{"formula": "BaIn₃Sn₂", "sg": "C2/m", "xc": "r2SCAN", "imaginary part of the dielectric constant due to interband transitions at 3 eV": 16, "imaginary part of the dielectric constant due to interband transitions at 5 eV": 4.3}
{"formula": "Pd2IrSe2", "sg": "Ibam", "xc": "r2SCAN", "imaginary part of the dielectric constant due to interband transitions at 0.5 eV": 31, "imaginary part of the dielectric constant due to interband transitions at 0.75 eV": 35, "imaginary part of the dielectric constant due to interband transitions at 1 eV": 25, "imaginary part of the dielectric constant due to interband transitions at 1.25 eV": 26, "imaginary part of the dielectric constant due to interband transitions at 1.5 eV": 23, "imaginary part of the dielectric constant due to interband transitions at 2 eV": 19}
{"formula": "YbAgSn", "sg": "P6̄m2", "xc": "r2SCAN", "imaginary part of the dielectric constant due to interband transitions at 0.5 eV": 19, "imaginary part of the dielectric constant due to interband transitions at 0.75 eV": 40, "imaginary part of the dielectric constant due to interband transitions at 1 eV": 23, "imaginary part of the dielectric constant due to interband transitions at 1.25 eV": 18, "imaginary part of the dielectric constant due to interband transitions at 1.5 eV": 25, "imaginary part of the dielectric constant due to interband transitions at 2 eV": 23}
{"formula": "Hf₂Ir₂Au", "sg": "P4/mbm", "xc": "r2SCAN", "imaginary part of the dielectric constant due to interband transitions at 3 eV": 13, "imaginary part of the dielectric constant due to interband transitions at 5 eV": 12}
{"formula": "Zr₇Rh₃", "sg": "P6₃mc", "xc": "r2SCAN", "imaginary part of the dielectric constant due to interband transitions at 3 eV": 15, "imaginary part of the dielectric constant due to interband transitions at 5 eV": 9.3}
{"formula": "Li₂IrPdN", "sg": "P4/mmm", "xc": "r2SCAN", "imaginary part of the dielectric constant due to interband transitions at 3 eV": 9.1, "imaginary part of the dielectric constant due to interband transitions at 5 eV": 3.3}
{"formula": "MgHfRuPt", "sg": "F4̄3m", "xc": "r2SCAN", "imaginary part of the dielectric constant due to interband transitions at 0.5 eV": 100, "imaginary part of the dielectric constant due to interband transitions at 0.75 eV": 68, "imaginary part of the dielectric constant due to interband transitions at 1 eV": 55, "imaginary part of the dielectric constant due to interband transitions at 1.25 eV": 40, "imaginary part of the dielectric constant due to interband transitions at 1.5 eV": 27, "imaginary part of the dielectric constant due to interband transitions at 2 eV": 14}
{"formula": "Ca2LaAlO", "sg": "P4/mmm", "xc": "r2SCAN", "imaginary part of the dielectric constant due to interband transitions at 0.5 eV": 25, "imaginary part of the dielectric constant due to interband transitions at 0.75 eV": 21, "imaginary part of the dielectric constant due to interband transitions at 1 eV": 17, "imaginary part of the dielectric constant due to interband transitions at 1.25 eV": 17, "imaginary part of the dielectric constant due to interband transitions at 1.5 eV": 19, "imaginary part of the dielectric constant due to interband transitions at 2 eV": 16}
{"formula": "ordered Sr₀.₅Ca₀.₅NiP", "sg": "P3̄m1", "xc": "r2SCAN", "imaginary part of the dielectric constant due to interband transitions at 0.5 eV": 0.85, "imaginary part of the dielectric constant due to interband transitions at 0.75 eV": 23, "imaginary part of the dielectric constant due to interband transitions at 1 eV": 21, "imaginary part of the dielectric constant due to interband transitions at 1.25 eV": 13, "imaginary part of the dielectric constant due to interband transitions at 1.5 eV": 7.0, "imaginary part of the dielectric constant due to interband transitions at 2 eV": 5.3}
{"formula": "CoAsTe", "sg": "P2₁/c", "xc": "r2SCAN", "imaginary part of the dielectric constant due to interband transitions at 0.5 eV": 3.4, "imaginary part of the dielectric constant due to interband transitions at 0.75 eV": 5.2, "imaginary part of the dielectric constant due to interband transitions at 1 eV": 5.5, "imaginary part of the dielectric constant due to interband transitions at 1.25 eV": 14, "imaginary part of the dielectric constant due to interband transitions at 1.5 eV": 18, "imaginary part of the dielectric constant due to interband transitions at 2 eV": 23}
{"formula": "Pt4Cu2In2B", "sg": "I4/mmm", "xc": "r2SCAN", "imaginary part of the dielectric constant due to interband transitions at 3 eV": 10, "imaginary part of the dielectric constant due to interband transitions at 5 eV": 8.5}
{"formula": "Sc4C2O", "sg": "R-3m", "xc": "r2SCAN", "imaginary part of the dielectric constant due to interband transitions at 3 eV": 8.0, "imaginary part of the dielectric constant due to interband transitions at 5 eV": 6.7}
{"formula": "Au4SnSb3", "sg": "Pm-3m", "xc": "r2SCAN", "imaginary part of the dielectric constant due to interband transitions at 0.5 eV": 48, "imaginary part of the dielectric constant due to interband transitions at 0.75 eV": 52, "imaginary part of the dielectric constant due to interband transitions at 1 eV": 30, "imaginary part of the dielectric constant due to interband transitions at 1.25 eV": 27, "imaginary part of the dielectric constant due to interband transitions at 1.5 eV": 24, "imaginary part of the dielectric constant due to interband transitions at 2 eV": 23}
{"formula": "Mg2HfPt3", "sg": "P-3m1", "xc": "r2SCAN", "imaginary part of the dielectric constant due to interband transitions at 3 eV": 6.6, "imaginary part of the dielectric constant due to interband transitions at 5 eV": 8.2}
{"formula": "Ag₆GaSn", "sg": "P4/mmm", "xc": "r2SCAN", "imaginary part of the dielectric constant due to interband transitions at 3 eV": 8.2, "imaginary part of the dielectric constant due to interband transitions at 5 eV": 3.9}
{"formula": "ErZn₃", "sg": "Pnma", "xc": "r2SCAN", "imaginary part of the dielectric constant due to interband transitions at 3 eV": 15, "imaginary part of the dielectric constant due to interband transitions at 5 eV": 7.0}
{"formula": "Hf4Ru5Ga", "sg": "P4/mmm", "xc": "r2SCAN", "imaginary part of the dielectric constant due to interband transitions at 3 eV": 21, "imaginary part of the dielectric constant due to interband transitions at 5 eV": 13}
{"formula": "ScNbSi", "sg": "I4/mmm", "xc": "r2SCAN", "imaginary part of the dielectric constant due to interband transitions at 3 eV": 13, "imaginary part of the dielectric constant due to interband transitions at 5 eV": 7.0}
{"formula": "Mg₂NiCu₄Zn", "sg": "P4/mmm", "xc": "r2SCAN", "imaginary part of the dielectric constant due to interband transitions at 0.5 eV": 101, "imaginary part of the dielectric constant due to interband transitions at 0.75 eV": 38, "imaginary part of the dielectric constant due to interband transitions at 1 eV": 21, "imaginary part of the dielectric constant due to interband transitions at 1.25 eV": 17, "imaginary part of the dielectric constant due to interband transitions at 1.5 eV": 22, "imaginary part of the dielectric constant due to interband transitions at 2 eV": 12}
{"formula": "LaMgCu2Zn2", "sg": "P-3m1", "xc": "r2SCAN", "imaginary part of the dielectric constant due to interband transitions at 3 eV": 11, "imaginary part of the dielectric constant due to interband transitions at 5 eV": 6.9}
{"formula": "Ca₂MgZn₄Al₃", "sg": "P4̄m2", "xc": "r2SCAN", "imaginary part of the dielectric constant due to interband transitions at 3 eV": 16, "imaginary part of the dielectric constant due to interband transitions at 5 eV": 4.2}
{"formula": "Rh₂AgGa₂", "sg": "P4/mbm", "xc": "r2SCAN", "imaginary part of the dielectric constant due to interband transitions at 0.5 eV": 61, "imaginary part of the dielectric constant due to interband transitions at 0.75 eV": 39, "imaginary part of the dielectric constant due to interband transitions at 1 eV": 33, "imaginary part of the dielectric constant due to interband transitions at 1.25 eV": 24, "imaginary part of the dielectric constant due to interband transitions at 1.5 eV": 21, "imaginary part of the dielectric constant due to interband transitions at 2 eV": 12}
{"formula": "HfTiRh2", "sg": "Cmcm", "xc": "r2SCAN", "imaginary part of the dielectric constant due to interband transitions at 0.5 eV": 52, "imaginary part of the dielectric constant due to interband transitions at 0.75 eV": 48, "imaginary part of the dielectric constant due to interband transitions at 1 eV": 45, "imaginary part of the dielectric constant due to interband transitions at 1.25 eV": 28, "imaginary part of the dielectric constant due to interband transitions at 1.5 eV": 22, "imaginary part of the dielectric constant due to interband transitions at 2 eV": 17}
{"formula": "Mg₄TiNb₃N₈", "sg": "R3̄m", "xc": "r2SCAN", "imaginary part of the dielectric constant due to interband transitions at 0.5 eV": 5.5, "imaginary part of the dielectric constant due to interband transitions at 0.75 eV": 1.1, "imaginary part of the dielectric constant due to interband transitions at 1 eV": 0.38, "imaginary part of the dielectric constant due to interband transitions at 1.25 eV": 0.23, "imaginary part of the dielectric constant due to interband transitions at 1.5 eV": 0.29, "imaginary part of the dielectric constant due to interband transitions at 2 eV": 0.56}
{"formula": "VRu3Si2", "sg": "P4/mmm", "xc": "r2SCAN", "imaginary part of the dielectric constant due to interband transitions at 0.5 eV": 20, "imaginary part of the dielectric constant due to interband transitions at 0.75 eV": 15, "imaginary part of the dielectric constant due to interband transitions at 1 eV": 17, "imaginary part of the dielectric constant due to interband transitions at 1.25 eV": 20, "imaginary part of the dielectric constant due to interband transitions at 1.5 eV": 22, "imaginary part of the dielectric constant due to interband transitions at 2 eV": 21}
{"formula": "RuIr₂", "sg": "I4/mmm", "xc": "r2SCAN", "imaginary part of the dielectric constant due to interband transitions at 3 eV": 20, "imaginary part of the dielectric constant due to interband transitions at 5 eV": 5.8}
{"formula": "Pd₂CuZn₆", "sg": "P6/mmm", "xc": "r2SCAN", "imaginary part of the dielectric constant due to interband transitions at 0.5 eV": 64, "imaginary part of the dielectric constant due to interband transitions at 0.75 eV": 35, "imaginary part of the dielectric constant due to interband transitions at 1 eV": 14, "imaginary part of the dielectric constant due to interband transitions at 1.25 eV": 9.8, "imaginary part of the dielectric constant due to interband transitions at 1.5 eV": 9.5, "imaginary part of the dielectric constant due to interband transitions at 2 eV": 9.2}
{"formula": "Y₆SiTe₃S₂", "sg": "C2/m", "xc": "r2SCAN+rVV10", "imaginary part of the dielectric constant due to interband transitions at 3 eV": 6.4, "imaginary part of the dielectric constant due to interband transitions at 5 eV": 8.2}
{"formula": "YbPtP", "sg": "P6̄m2", "xc": "r2SCAN", "imaginary part of the dielectric constant due to interband transitions at 0.5 eV": 54, "imaginary part of the dielectric constant due to interband transitions at 1 eV": 25, "imaginary part of the dielectric constant due to interband transitions at 1.25 eV": 13, "imaginary part of the dielectric constant due to interband transitions at 1.5 eV": 16, "imaginary part of the dielectric constant due to interband transitions at 2 eV": 12}
{"formula": "Sc₅ZnIn₃", "sg": "P6₃/mcm", "xc": "r2SCAN", "imaginary part of the dielectric constant due to interband transitions at 0.5 eV": 79, "imaginary part of the dielectric constant due to interband transitions at 0.75 eV": 53, "imaginary part of the dielectric constant due to interband transitions at 1 eV": 44, "imaginary part of the dielectric constant due to interband transitions at 1.25 eV": 32, "imaginary part of the dielectric constant due to interband transitions at 1.5 eV": 22, "imaginary part of the dielectric constant due to interband transitions at 2 eV": 11}
{"formula": "Pt₃Si", "sg": "I4/mcm", "xc": "r2SCAN", "imaginary part of the dielectric constant due to interband transitions at 3 eV": 16, "imaginary part of the dielectric constant due to interband transitions at 5 eV": 8.7}
{"formula": "NbAgIn2", "sg": "P4/mmm", "xc": "r2SCAN", "imaginary part of the dielectric constant due to interband transitions at 0.5 eV": 19, "imaginary part of the dielectric constant due to interband transitions at 0.75 eV": 16, "imaginary part of the dielectric constant due to interband transitions at 1 eV": 9.4, "imaginary part of the dielectric constant due to interband transitions at 1.25 eV": 14, "imaginary part of the dielectric constant due to interband transitions at 1.5 eV": 17, "imaginary part of the dielectric constant due to interband transitions at 2 eV": 16}